Calculated properties

r²SCAN+U gives Rb6ZnFeO5 (Cm, no. 8) a total magnetic moment per formula unit of 0.00 μB.

r²SCAN+U gives PbCrNbO6 (P-31c, no. 163) a net magnetic moment of 0.00 μB/formula unit.

LDA gives Ni7Si (Fm-3m) a net magnetic moment of 2.07 μB/formula unit.

PBEsol gives FeRu (P4/nmm) (remark: another spin order may be lower) a magnetic moment of 2.10 μB per formula unit.

r²SCAN+U gives SrMn(CO3)2 (P21/m) a magnetic moment of 0.00 μB per formula unit.

r2SCAN gives InAlP2 (Pmc21, no. 26) a total magnetic moment per formula unit of 0.00 μB.

HSE06 predicts that PrCd2 (P6/mmm, no. 191) (remark: other calculations of this phase find no net moment) has a total magnetic moment of 2.87 μB per formula unit.

r²SCAN+rVV10 gives TiSe2 (titanium(IV) selenide) (Fd-3m, no. 227) a magnetic moment of 0.00 μB per formula unit.

r2SCAN gives LiPN2 (Pna21, no. 33) a magnetic moment per formula unit of 0.00 μB.

PBE gives TiCoO3 (R-3, no. 148) (remark: doubtful; other calculations of this phase find no net moment) a net magnetic moment of 3.0 μB per formula unit.

PBE gives V9Tc4P (P63/mmc, no. 194) a total magnetic moment of 0.00 μB/formula unit.

r²SCAN0 predicts that 1T-chromium ditelluride (remark: in its own antiferromagnetic order) has a magnetic moment per formula unit of 0.00 μB.

WC predicts that TiCo3Al2 (P4/mmm, no. 123) has a total spin moment of 0.41 μB/formula unit.

r2SCAN gives CsGdBeTe3 (Cmcm) a total magnetic moment of 0.00 μB per formula unit.

r²SCAN+U+rVV10 predicts that BaMnSc2S5 (P21/m, no. 11) has a magnetic moment of 0.00 μB per formula unit.

r2SCAN gives SrYO2 (P21/m, no. 11) a magnetic moment of 0.01 μB/formula unit.